Crystal  Space group  Functional  Result  expt.
SnBiBS$_{4}$  P2$_{1}$, #4  r²SCAN+rVV10 shifted to the HSE06 gap  zero-frequency electronic refractive index 2.83; ε$_{∞}$ 8.02; 589 nm refractive index 3.16; optical anisotropy Δn in the long-wavelength limit 0.279; birefringence at 589 nm 0.398; E$_{onset}$ (direct absorption, α = 1/μm) 2.54 eV  -
NaCrP2O7  P21/c  r²SCAN+U shifted to the HSE06 gap  zero-frequency electronic refractive index 1.67; ε$_{∞}$ 2.80; 589 nm refractive index 1.69; optical anisotropy Δn in the long-wavelength limit 0.037; birefringence at 589 nm 0.040; V$_{d}$ 55  -
YCl$_{3}$O$_{12}$  P6$_{3}$/m, #176  r²SCAN shifted to the HSE06 gap  zero-frequency electronic refractive index 1.64; ε$_{∞}$ 2.68; 589 nm refractive index 1.65; optical anisotropy Δn in the long-wavelength limit 0.004; birefringence at 589 nm 0.003; V$_{d}$ 65  -
Bi$_{2}$Fr$_{2}$O$_{5}$  P1, #1  r²SCAN shifted to the HSE06 gap  zero-frequency electronic refractive index 1.95; ε$_{∞}$ 3.80; 589 nm refractive index 2.04; optical anisotropy Δn in the long-wavelength limit 0.111; birefringence at 589 nm 0.159; V$_{d}$ 12  -
Ba2GaAlTe5  Cmc21  r²SCAN+rVV10 shifted to the HSE06 gap  zero-frequency electronic refractive index 2.82; ε$_{∞}$ 7.97; 589 nm refractive index 3.19; optical anisotropy Δn in the long-wavelength limit 0.199; birefringence at 589 nm 0.281; E$_{onset}$ (direct absorption, α = 1/μm) 1.55 eV  -
UAg$_{2}$KCl$_{8}$  P$\bar{1}$, #2  r²SCAN+U shifted to the HSE06 gap  zero-frequency electronic refractive index 1.87; ε$_{∞}$ 3.50; 589 nm refractive index 1.88; optical anisotropy Δn in the long-wavelength limit 0.173; birefringence at 589 nm 0.138; E$_{onset}$ (direct absorption, α = 1/μm) 1.61 eV  -
MgBa$_{3}$Ge$_{2}$O$_{8}$  P$\bar{3}$m1, #164  r²SCAN shifted to the HSE06 gap  zero-frequency electronic refractive index 1.82; ε$_{∞}$ 3.33; 589 nm refractive index 1.85; optical anisotropy Δn in the long-wavelength limit 0.049; birefringence at 589 nm 0.051; V$_{d}$ 49  -
C14H24N2O16S2  P-1  r²SCAN+rVV10 shifted to the HSE06 gap  zero-frequency electronic refractive index 1.70; ε$_{∞}$ 2.89; 589 nm refractive index 1.74; optical anisotropy Δn in the long-wavelength limit 0.288; birefringence at 589 nm 0.329; V$_{d}$ 24  -
CeTiV2O6  P1  r²SCAN+U shifted to the HSE06 gap  zero-frequency electronic refractive index 2.33; ε$_{∞}$ 5.42; 589 nm refractive index 2.62; optical anisotropy Δn in the long-wavelength limit 0.173; birefringence at 589 nm 0.417; E$_{onset}$ (direct absorption, α = 1/μm) 2.06 eV  -
BePtF6  R-3  r²SCAN shifted to the HSE06 gap  zero-frequency electronic refractive index 1.76; ε$_{∞}$ 3.10; 589 nm refractive index 1.79; optical anisotropy Δn in the long-wavelength limit 0.016; birefringence at 589 nm 0.020; V$_{d}$ 35  -
ErYO2(OH)2  Pm  r²SCAN shifted to the HSE06 gap  zero-frequency electronic refractive index 1.83; ε$_{∞}$ 3.34; 589 nm refractive index 1.85; optical anisotropy Δn in the long-wavelength limit 0.048; birefringence at 589 nm 0.050; V$_{d}$ 52  -
LiAg2PbF8  P1  r²SCAN shifted to the HSE06 gap  zero-frequency electronic refractive index 2.05; ε$_{∞}$ 4.19; 589 nm refractive index 1.51; optical anisotropy Δn in the long-wavelength limit 0.581; birefringence at 589 nm 0.415; E$_{onset}$ (direct absorption, α = 1/μm) 1.30 eV  -
RbPbScBr6  P-31c  r²SCAN+rVV10 shifted to the HSE06 gap  zero-frequency electronic refractive index 1.88; ε$_{∞}$ 3.54; 589 nm refractive index 1.95; optical anisotropy Δn in the long-wavelength limit 0.070; birefringence at 589 nm 0.087; V$_{d}$ 19  -
Sn$_{2}$BiKBr$_{8}$  P2/m, #10  r²SCAN+rVV10 shifted to the HSE06 gap  zero-frequency electronic refractive index 2.24; ε$_{∞}$ 5.00; 589 nm refractive index 2.45; optical anisotropy Δn in the long-wavelength limit 0.113; birefringence at 589 nm 0.254; E$_{onset}$ (direct absorption, α = 1/μm) 2.57 eV  -
VAg$_{7}$F$_{12}$  R$\bar{3}$, #148  r²SCAN shifted to the HSE06 gap  zero-frequency electronic refractive index 2.61; ε$_{∞}$ 6.80; 589 nm refractive index 1.41; optical anisotropy Δn in the long-wavelength limit 0.643; birefringence at 589 nm 0.540; E$_{onset}$ (direct absorption, α = 1/μm) 0.92 eV  -
C$_{8}$H$_{4}$BrN$_{2}$OTl  P2$_{1}$/c, #14  r²SCAN+rVV10 shifted to the HSE06 gap  zero-frequency electronic refractive index 1.98; ε$_{∞}$ 3.92; 589 nm refractive index 2.09; optical anisotropy Δn in the long-wavelength limit 0.425; birefringence at 589 nm 0.566; V$_{d}$ 10  -
AlP3O9  Cc  r²SCAN shifted to the HSE06 gap  zero-frequency electronic refractive index 1.57; ε$_{∞}$ 2.48; 589 nm refractive index 1.58; optical anisotropy Δn in the long-wavelength limit 0.017; birefringence at 589 nm 0.017; V$_{d}$ 91  AlP3O9 (amorphous): refractive index = 1.531 (at 546.06 nm, melt-quenched glass)
WScN$_{3}$  P2$_{1}$/m, #11  r²SCAN shifted to the HSE06 gap  zero-frequency electronic refractive index 2.67; ε$_{∞}$ 7.10; 589 nm refractive index 2.87; optical anisotropy Δn in the long-wavelength limit 0.220; birefringence at 589 nm 0.296; V$_{d}$ 9.1  -
Tl2PaBr4Cl2  C2/m  r²SCAN+rVV10 shifted to the HSE06 gap  zero-frequency electronic refractive index 1.94; ε$_{∞}$ 3.77; 589 nm refractive index 1.99; optical anisotropy Δn in the long-wavelength limit 0.038; birefringence at 589 nm 0.041; V$_{d}$ 28  -
C$_{12}$H$_{12}$B$_{2}$F$_{4}$N$_{4}$O  P2$_{1}$, #4  r²SCAN+rVV10 shifted to the HSE06 gap  zero-frequency electronic refractive index 1.82; ε$_{∞}$ 3.31; 589 nm refractive index 1.97; optical anisotropy Δn in the long-wavelength limit 0.407; birefringence at 589 nm 0.638; E$_{onset}$ (direct absorption, α = 1/μm) 3.07 eV  -
AuCsP  Cmce, #64  r²SCAN+rVV10 shifted to the HSE06 gap  zero-frequency electronic refractive index 2.63; ε$_{∞}$ 6.93; 589 nm refractive index 3.20; optical anisotropy Δn in the long-wavelength limit 0.428; birefringence at 589 nm 1.002; E$_{onset}$ (direct absorption, α = 1/μm) 1.99 eV  -
ordered AgBSe$_{1.5}$S$_{0.5}$  C2, #5  r²SCAN shifted to the HSE06 gap  zero-frequency electronic refractive index 2.75; ε$_{∞}$ 7.57; 589 nm refractive index 2.96; optical anisotropy Δn in the long-wavelength limit 0.158; birefringence at 589 nm 0.208; E$_{onset}$ (direct absorption, α = 1/μm) 2.99 eV  -
SbAsTe$_{3}$  C2/m, #12  r²SCAN shifted to the HSE06 gap + SOC  zero-frequency electronic refractive index 5.92; ε$_{∞}$ 35.0; 589 nm refractive index 4.84; optical anisotropy Δn in the long-wavelength limit 1.866; birefringence at 589 nm 1.636; E$_{onset}$ (direct absorption, α = 1/μm) 0.51 eV  -
Cs5AtCl4  I4/m  r²SCAN shifted to the HSE06 gap + SOC  zero-frequency electronic refractive index 1.64; ε$_{∞}$ 2.68; 589 nm refractive index 1.67; optical anisotropy Δn in the long-wavelength limit 0.002; birefringence at 589 nm 0.002; V$_{d}$ 31  -
Fr$_{2}$PCl$_{5}$  I4mm, #107  r²SCAN+rVV10 shifted to the HSE06 gap  zero-frequency electronic refractive index 1.83; ε$_{∞}$ 3.33; 589 nm refractive index 1.88; optical anisotropy Δn in the long-wavelength limit 0.169; birefringence at 589 nm 0.209; V$_{d}$ 20  -
NpCaCl$_{6}$  R$\bar{3}$, #148  r²SCAN+rVV10 shifted to the HSE06 gap  zero-frequency electronic refractive index 1.78; ε$_{∞}$ 3.17; 589 nm refractive index 1.82; optical anisotropy Δn in the long-wavelength limit 0.003; birefringence at 589 nm 0.004; V$_{d}$ 32  -
GaInZnTe$_{4}$  I$\bar{4}$, #82  r²SCAN+rVV10 shifted to the HSE06 gap  zero-frequency electronic refractive index 2.93; ε$_{∞}$ 8.58; 589 nm refractive index 3.46; optical anisotropy Δn in the long-wavelength limit 0.008; birefringence at 589 nm 0.059; E$_{onset}$ (direct absorption, α = 1/μm) 1.93 eV  -
NpCsS$_{2}$  P6$_{3}$/mmc, #194  r²SCAN+rVV10 shifted to the HSE06 gap  zero-frequency electronic refractive index 2.46; ε$_{∞}$ 6.07; 589 nm refractive index 2.20; optical anisotropy Δn in the long-wavelength limit 0.551; birefringence at 589 nm 0.202; E$_{onset}$ (direct absorption, α = 1/μm) 1.30 eV  -
ZnMnIrO6  P-31c  r²SCAN+U shifted to the HSE06 gap  zero-frequency electronic refractive index 3.07; ε$_{∞}$ 9.43; 589 nm refractive index 3.81; optical anisotropy Δn in the long-wavelength limit 0.426; birefringence at 589 nm 1.170; E$_{onset}$ (direct absorption, α = 1/μm) 1.72 eV  -
ordered SeI$_{0.5}$Br$_{0.5}$  C2/c, #15  r²SCAN+rVV10 shifted to the HSE06 gap  zero-frequency electronic refractive index 3.54; ε$_{∞}$ 12.5; 589 nm refractive index 3.94; optical anisotropy Δn in the long-wavelength limit 2.545; birefringence at 589 nm 4.080; E$_{onset}$ (direct absorption, α = 1/μm) 1.16 eV  -
RbBrF$_{2}$  R$\bar{3}$m, #166  r²SCAN shifted to the HSE06 gap  zero-frequency electronic refractive index 1.51; ε$_{∞}$ 2.28; 589 nm refractive index 1.53; optical anisotropy Δn in the long-wavelength limit 0.307; birefringence at 589 nm 0.332; V$_{d}$ 41  -
MgCuK$_{2}$Cl$_{5}$  Cmc2$_{1}$, #36  r²SCAN+rVV10 shifted to the HSE06 gap  zero-frequency electronic refractive index 1.68; ε$_{∞}$ 2.84; 589 nm refractive index 1.71; optical anisotropy Δn in the long-wavelength limit 0.023; birefringence at 589 nm 0.026; V$_{d}$ 45  -